Simulation summary

DFT-PBEsol predicts that PbRuO3 [Pm-3m] has a conventional cell volume of 60.39 Å³, a number of formula units Z of 1 and a volume per atom of 12.08 Å³. DFT-PBEsol gives Ag3Sb [Pmm2] a conventional cell volume of 75.46 Å³ and a number of atoms in the cell of 4. PET-OMat-S (machine-learned potential) gives Sc2PdAl4Ge2 [I4/mmm] a conventional cell volume of 327.0 Å³ and a number of atoms in the cell of 18. DFT-PBE gives GeWO5 [Amm2, No. 38] a conventional cell volume (Z = 2) of 178.7 Å³ and a volume per atom of 12.76 Å³. DFT-r2SCAN gives Li2TiO2 [P31m, No. 157] a conventional cell volume (Z = 3) of 130.1 Å³ and a volume per atom of 8.670 Å³. r2SCAN+rVV10 gives Cs2CuHgBr6 [I4/mmm, No. 139] a conventional cell volume (Z = 2) of 649.4 Å³. DFT-r2SCAN predicts that NiPtAl2 [Fm-3m] has a conventional cell volume (Z = 4) of 210.6 Å³. optPBE-vdW gives SrPb2SnO [P4/mmm, No. 123] a conventional cell volume (5 atoms) of 133.2 Å³. DFT-r2SCAN predicts that LaZnAl3 [I4mm, No. 107] has a conventional cell volume of 203.0 Å³, a number of atoms in the cell of 10 and a volume per atom of 20.30 Å³. DFT-PBEsol predicts that InBN2 [P3m1, No. 156] has a conventional cell volume (Z = 1) of 41.53 Å³. SevenNet-l3i5 (machine-learned potential) predicts that ordered ZnSn0.5Si0.5O3 [R3, No. 146] has a conventional cell volume (hexagonal axes) of 318.7 Å³ and a number of atoms in the cell of 30. DFT-r2SCAN predicts that VWCN [P3m1, No. 156] has a conventional cell volume (8 atoms) of 77.50 Å³ and a volume per atom of 9.687 Å³. DFT-PBEsol gives WMo2O6 [C222] a conventional cell volume of 383.3 Å³ and a number of formula units Z of 2. DFT-r2SCAN predicts that HfNi3Rh3B3 [P6_3mc, No. 186] has a conventional cell volume of 222.2 Å³ and a number of atoms in the cell of 20. DFT-r2SCAN gives IrPS [P2_13, No. 198] a conventional cell volume of 182.0 Å³ and a number of atoms in the cell of 12. TM gives Sr2ZrTiO6 [P4/mmm, No. 123] a conventional cell volume of 132.5 Å³ and a number of formula units Z of 1.